RbAuS2 in P4/mbm by DFT-r2SCAN → polycrystalline shear modulus in the Voigt-Reuss-Hill approximation 14.19 GPa, polycrystalline Young's modulus (Hill) 36.39 GPa, elastic stiffness constant C11 37.26 GPa, elastic stiffness constant C12 15.52 GPa, elastic stiffness constant C13 13.46 GPa, elastic stiffness constant C33 117.8 GPa
NbCr3 in Immm by MACE-MPA-0 (machine-learned potential) → polycrystalline shear modulus in the Voigt-Reuss-Hill approximation 66.14 GPa, polycrystalline Young's modulus (Hill) 181.4 GPa, Poisson's ratio νH in the Hill approximation 0.371, aggregate compressional wave velocity VP 6.506 km s⁻¹, aggregate shear-wave velocity VS 2.946 km s⁻¹, Debye temperature from elastic constants 414.7 K
W2Ag in Fmmm by EAM (force field) → polycrystalline shear modulus in the Voigt-Reuss-Hill approximation 82.63 GPa, polycrystalline Young's modulus (Hill) 218.2 GPa, Poisson's ratio νH in the Hill approximation 0.321, aggregate compressional wave velocity VP 4.473 km s⁻¹, aggregate shear-wave velocity VS 2.299 km s⁻¹, Debye temperature from elastic constants 299.1 K
Mg3Ni4Pd2Sb3 in Imm2 by MACE-MPA-0 (machine-learned potential) → polycrystalline shear modulus in the Voigt-Reuss-Hill approximation 27.42 GPa, polycrystalline Young's modulus (Hill) 75.74 GPa, frequency of the highest optical mode at Γ in the computed cell 256.5 cm^-1, enthalpy of mixing ΔH_mix from the Fm-3m end members MgPd2Sb and MgNi2Sb 17.83 meV per atom, Poisson's ratio νH in the Hill approximation 0.381, aggregate compressional wave velocity VP 4.283 km s⁻¹
Na2SiN2 in C2/m by DFT-PBEsol → polycrystalline shear modulus in the Voigt-Reuss-Hill approximation 13.30 GPa, polycrystalline Young's modulus (Hill) 36.03 GPa, Poisson's ratio νH in the Hill approximation 0.355, aggregate compressional wave velocity VP 5.178 km s⁻¹, aggregate shear-wave velocity VS 2.456 km s⁻¹, Debye temperature from elastic constants 330.8 K
NaBeN in P63/mmc by DFT-PBEsol → polycrystalline shear modulus in the Voigt-Reuss-Hill approximation 80.10 GPa, polycrystalline Young's modulus (Hill) 190.6 GPa, elastic stiffness constant C11 321.7 GPa, elastic stiffness constant C12 73.38 GPa, elastic stiffness constant C13 14.11 GPa
Mg2Hf2Mn in I4/mmm by PET-OMat-S (machine-learned potential) → polycrystalline shear modulus in the Voigt-Reuss-Hill approximation 28.84 GPa, polycrystalline Young's modulus (Hill) 75.93 GPa, elastic stiffness constant C11 164.9 GPa, elastic stiffness constant C12 29.22 GPa, elastic stiffness constant C13 54.30 GPa, elastic stiffness constant C33 65.58 GPa
In5GaSb6 in C2 by MACE-MPA-0 (machine-learned potential) → polycrystalline shear modulus in the Voigt-Reuss-Hill approximation 18.80 GPa, polycrystalline Young's modulus (Hill) 49.11 GPa, Poisson's ratio νH in the Hill approximation 0.306, empirically estimated Vickers hardness 2.838 GPa, aggregate compressional wave velocity VP 3.518 km s⁻¹, aggregate shear-wave velocity VS 1.859 km s⁻¹
SrInSnH in P3m1 by DFT-r2SCAN → polycrystalline shear modulus in the Voigt-Reuss-Hill approximation 27.39 GPa, polycrystalline Young's modulus (Hill) 66.66 GPa, elastic stiffness constant C11 99.06 GPa, elastic stiffness constant C12 31.36 GPa, elastic stiffness constant C13 17.33 GPa, elastic stiffness constant C33 48.95 GPa
ZrSn2S2Se4 in C2/m by rVV10 → polycrystalline shear modulus in the Voigt-Reuss-Hill approximation 15.77 GPa, polycrystalline Young's modulus (Hill) 40.83 GPa, Poisson's ratio νH in the Hill approximation 0.294
Ca2N2S in C2/c by DFT-HSE06 → polycrystalline shear modulus in the Voigt-Reuss-Hill approximation 31.18 GPa, polycrystalline Young's modulus (Hill) 78.65 GPa, Poisson's ratio νH in the Hill approximation 0.261, aggregate compressional wave velocity VP 6.125 km s⁻¹, aggregate shear-wave velocity VS 3.482 km s⁻¹, Debye temperature from elastic constants 438.8 K
Ag3TaSSe3 in R3m by PET-OMat-S (machine-learned potential) → polycrystalline shear modulus in the Voigt-Reuss-Hill approximation 10.25 GPa, polycrystalline Young's modulus (Hill) 26.52 GPa, elastic stiffness constant C11 33.40 GPa, elastic stiffness constant C12 12.75 GPa, elastic stiffness constant C13 16.88 GPa, elastic stiffness constant C33 32.70 GPa
Ga5AlP4Sb2 in Pmm2 by PET-OMat-S (machine-learned potential) → polycrystalline shear modulus in the Voigt-Reuss-Hill approximation 39.47 GPa, polycrystalline Young's modulus (Hill) 97.75 GPa, Poisson's ratio νH in the Hill approximation 0.238, empirically estimated Vickers hardness 5.961 GPa, aggregate compressional wave velocity VP 5.136 km s⁻¹, aggregate shear-wave velocity VS 3.011 km s⁻¹
YGaN2 in P3m1 by PET-OMAD-S (machine-learned potential) → polycrystalline shear modulus in the Voigt-Reuss-Hill approximation 35.74 GPa, polycrystalline Young's modulus (Hill) 98.28 GPa, elastic stiffness constant C11 183.7 GPa, elastic stiffness constant C12 101.4 GPa, elastic stiffness constant C13 107.1 GPa, elastic stiffness constant C33 179.9 GPa
Li2ZnSnS2Se2 in C2 by MACE-MPA-0 (machine-learned potential) → polycrystalline shear modulus in the Voigt-Reuss-Hill approximation 18.47 GPa, polycrystalline Young's modulus (Hill) 47.27 GPa, frequency of the highest optical mode at Γ in the computed cell 362.3 cm^-1, Poisson's ratio νH in the Hill approximation 0.280, aggregate compressional wave velocity VP 4.018 km s⁻¹, aggregate shear-wave velocity VS 2.223 km s⁻¹
SrMgNiPdSi2 in P2/c, SL with (m, n) = (2, 2) by SevenNet-0 (machine-learned potential) → polycrystalline shear modulus in the Voigt-Reuss-Hill approximation 25.98 GPa, polycrystalline Young's modulus (Hill) 70.11 GPa, Poisson's ratio νH in the Hill approximation 0.349, aggregate compressional wave velocity VP 4.764 km s⁻¹, aggregate shear-wave velocity VS 2.292 km s⁻¹, Debye temperature from elastic constants 289.3 K
MnRu2In3 in P4/mmm by PET-OMat-S (machine-learned potential) → polycrystalline shear modulus in the Voigt-Reuss-Hill approximation 51.53 GPa, polycrystalline Young's modulus (Hill) 134.4 GPa, elastic stiffness constant C11 149.6 GPa, elastic stiffness constant C12 88.94 GPa, elastic stiffness constant C13 96.48 GPa, elastic stiffness constant C33 173.7 GPa
In4BiAs2Sb in P-4m2 by MACE-MPA-0 (machine-learned potential) → polycrystalline shear modulus in the Voigt-Reuss-Hill approximation 15.03 GPa, polycrystalline Young's modulus (Hill) 40.42 GPa, elastic stiffness constant C11 66.37 GPa, elastic stiffness constant C12 24.26 GPa, elastic stiffness constant C13 37.68 GPa, elastic stiffness constant C33 57.87 GPa
CaTiSiGeO7 in P1 by rigid-ion Morse (force field) → polycrystalline shear modulus in the Voigt-Reuss-Hill approximation 68.76 GPa, polycrystalline Young's modulus (Hill) 179.3 GPa, Poisson's ratio νH in the Hill approximation 0.304, aggregate compressional wave velocity VP 8.075 km s⁻¹, aggregate shear-wave velocity VS 4.284 km s⁻¹, Debye temperature from elastic constants 620.7 K
BaSr2Au6 in P6/mmm by DFT-PBEsol → polycrystalline shear modulus in the Voigt-Reuss-Hill approximation 20.12 GPa, polycrystalline Young's modulus (Hill) 54.11 GPa, elastic stiffness constant C11 116.2 GPa, elastic stiffness constant C12 84.37 GPa, elastic stiffness constant C13 36.32 GPa, elastic stiffness constant C33 52.79 GPa
NbRu2 in P-6m2 by PET-OMAD-S (machine-learned potential) → polycrystalline shear modulus in the Voigt-Reuss-Hill approximation 55.85 GPa, polycrystalline Young's modulus (Hill) 155.6 GPa, elastic stiffness constant C11 328.3 GPa, elastic stiffness constant C12 207.2 GPa, elastic stiffness constant C13 175.2 GPa, elastic stiffness constant C33 419.2 GPa
Tl2Ga2AlN5 in R3m by PET-OMAD-S (machine-learned potential) → polycrystalline shear modulus in the Voigt-Reuss-Hill approximation 61.49 GPa, polycrystalline Young's modulus (Hill) 161.4 GPa, elastic stiffness constant C11 233.3 GPa, elastic stiffness constant C12 93.17 GPa, elastic stiffness constant C13 83.21 GPa, elastic stiffness constant C33 314.5 GPa
Zr2Co2NiIr in C2/m by SevenNet-0 (machine-learned potential) → polycrystalline shear modulus in the Voigt-Reuss-Hill approximation 46.21 GPa, polycrystalline Young's modulus (Hill) 127.2 GPa, Poisson's ratio νH in the Hill approximation 0.376, aggregate compressional wave velocity VP 4.722 km s⁻¹, aggregate shear-wave velocity VS 2.102 km s⁻¹, Debye temperature from elastic constants 289.0 K
Cd4Sn2SeTe5 in P3m1 by MACE-MPA-0 (machine-learned potential) → polycrystalline shear modulus in the Voigt-Reuss-Hill approximation 16.94 GPa, polycrystalline Young's modulus (Hill) 45.01 GPa, elastic stiffness constant C11 66.47 GPa, elastic stiffness constant C12 33.80 GPa, elastic stiffness constant C13 32.62 GPa, elastic stiffness constant C33 63.42 GPa
Hf6Ni2CO in C2/m by PET-MAD-S 1.6 (machine-learned potential) → polycrystalline shear modulus in the Voigt-Reuss-Hill approximation 81.25 GPa, polycrystalline Young's modulus (Hill) 207.1 GPa, frequency of the highest optical mode at Γ in the computed cell 571.5 cm^-1, enthalpy of mixing ΔH_mix from the Cmcm end members Hf3NiC and Hf3NiO -11.71 meV per atom, Poisson's ratio νH in the Hill approximation 0.275, aggregate compressional wave velocity VP 4.508 km s⁻¹
SrCaRuH6 in F-43m by DFT (LDA) → polycrystalline shear modulus in the Voigt-Reuss-Hill approximation 38.45 GPa, polycrystalline Young's modulus (Hill) 95.22 GPa, frequency of the highest optical mode at Γ in the computed cell 1815 cm^-1, enthalpy of mixing ΔH_mix from the Fm-3m end members Sr2RuH6 and Ca2RuH6 11.99 meV per atom, Poisson's ratio νH in the Hill approximation 0.238, aggregate compressional wave velocity VP 5.231 km s⁻¹
Rb3KCd2Pb2 in Pm by DFT-r2SCAN → polycrystalline shear modulus in the Voigt-Reuss-Hill approximation 6.81 GPa, polycrystalline Young's modulus (Hill) 17.41 GPa, Poisson's ratio νH in the Hill approximation 0.278, aggregate compressional wave velocity VP 2.188 km s⁻¹, aggregate shear-wave velocity VS 1.214 km s⁻¹
NaSr2AcTe3Se in Pm by MACE-MPA-0 (machine-learned potential) → polycrystalline shear modulus in the Voigt-Reuss-Hill approximation 19.79 GPa, polycrystalline Young's modulus (Hill) 49.35 GPa, frequency of the highest optical mode at Γ in the computed cell 155.3 cm^-1, enthalpy of mixing ΔH_mix from the P2/m end members NaSr2AcTe4 and NaSr2AcSe4 3.535 meV per atom, Poisson's ratio νH in the Hill approximation 0.247, aggregate compressional wave velocity VP 3.379 km s⁻¹
Rb2NaTcO4 in I-4 by DFT-PBEsol → polycrystalline shear modulus in the Voigt-Reuss-Hill approximation 16.85 GPa, polycrystalline Young's modulus (Hill) 43.71 GPa, elastic stiffness constant C11 84.20 GPa, elastic stiffness constant C12 25.29 GPa, elastic stiffness constant C13 24.46 GPa
YPd in Cmcm by MACE-MPA-0 (machine-learned potential) → polycrystalline shear modulus in the Voigt-Reuss-Hill approximation 26.67 GPa, polycrystalline Young's modulus (Hill) 72.01 GPa, Poisson's ratio νH in the Hill approximation 0.350, aggregate compressional wave velocity VP 4.040 km s⁻¹, aggregate shear-wave velocity VS 1.940 km s⁻¹, Debye temperature from elastic constants 228.7 K
Ta2CSi in Pmn21 by MACE-MPA-0 (machine-learned potential) → polycrystalline shear modulus in the Voigt-Reuss-Hill approximation 88.34 GPa, polycrystalline Young's modulus (Hill) 231.6 GPa, Poisson's ratio νH in the Hill approximation 0.310, aggregate compressional wave velocity VP 5.214 km s⁻¹, aggregate shear-wave velocity VS 2.733 km s⁻¹, Debye temperature from elastic constants 376.6 K
GaAlB3N5 in R3m by SevenNet-l3i5 (machine-learned potential) → polycrystalline shear modulus in the Voigt-Reuss-Hill approximation 123.8 GPa, polycrystalline Young's modulus (Hill) 321.6 GPa, elastic stiffness constant C11 432.9 GPa, elastic stiffness constant C12 232.1 GPa, elastic stiffness constant C13 113.2 GPa, elastic stiffness constant C33 616.6 GPa